First-principles data

PBE run on W2VSi6 (tungsten vanadium silicide) (space group C2/m) finished: cell volume V (Z = 2) = 241.0 Å³